First-principles data

With r²SCAN+U, we obtain for ZnMnSnO4 (No. 91) an energy above the hull (EAH) of 11 meV/atom, a theoretical density of 5.97 g/cm^3 and a formation energy per atom including spin-orbit coupling of -1.892 eV atom⁻¹. With r2SCAN, we obtain for Ba8Au2Si (No. 8) an energy above the hull (EAH) of 91 meV/atom, an E_coh per atom of 2.88 eV atom⁻¹, a theoretical density of 4.85 g/cm^3 and a formation energy per atom including spin-orbit coupling of -0.348 eV atom⁻¹.